At the HSE06 level, the point defect Sc_Hf in monoclinic Ag3HfF7 [Cm] (remark: further charges may be stable) shows a (0/-1) thermodynamic transition level above the valence band edge of 1.01 eV and a (0/-1) thermodynamic transition level below the conduction band edge of 2.48 eV.
According to r²SCAN, B on Be's site next to Li on Be's site in wurtzite BeO [P63mc] (remark: some electrons of B_Be–Li_Be(-4) may be the host's own; B_Be–Li_Be(-4) may not be converged; B_Be–Li_Be(-6) can rearrange into a lower defect; some electrons of B_Be–Li_Be(-6) may be the host's own; B_Be–Li_Be(-6) may not be converged) has a (-4/-6) thermodynamic transition level above the valence band edge of 8.66 eV.
At the r2SCAN with HSE06 band edges level, the point defect N_i in beta-Si3N4 shows a (-1/-3) thermodynamic transition level above the valence band edge of 3.69 eV and a (-1/-3) thermodynamic transition level below the conduction band edge of 2.08 eV.
At the r2SCAN with HSE06 band edges level, the point defect Cl_O in monoclinic Ba5SrO6 [C2/m] (crystallographic position 8j, x/a = 0.24, y/b = 0.34, z/c = 0.74) (remark: further charges may be stable) shows a (+1/0) thermodynamic transition level above the valence band edge of 3.48 eV and a (+1/0) thermodynamic transition level below the conduction band edge of 0.00 eV.
According to HSE06, interstitial H in MgScGaO4 [Imma] has a (+1/-1) thermodynamic transition level above the valence band edge of 4.34 eV and a (+1/-1) thermodynamic transition level below the conduction band edge of 0.44 eV.
According to HSE06, the point defect V_O in cubic Mg3ZnO4 [P-43m] (remark: further charges may be stable) has a (+2/+1) thermodynamic transition level above the valence band edge of 2.08 eV, a (+2/+1) thermodynamic transition level below the conduction band edge of 2.37 eV, a (+1/0) thermodynamic transition level above the valence band edge of 2.68 eV and a (+1/0) thermodynamic transition level below the conduction band edge of 1.77 eV.
At the HSE06 level, the point defect Cl_O in rutile TiO2 (remark: further charges may be stable) shows a (+1/0) thermodynamic transition level above the valence band edge of 3.15 eV and a (+1/0) thermodynamic transition level below the conduction band edge of 0.25 eV.
At the HSE06 level, the point defect V_O in orthorhombic MgGeO3 [Pbca] (multiplicity 8, Wyckoff letter c, fractional position 0.03, 0.69, 0.49) (remark: further charges may be stable) shows a (+2/0) thermodynamic transition level above the valence band edge of 2.54 eV and a (+2/0) thermodynamic transition level below the conduction band edge of 2.45 eV.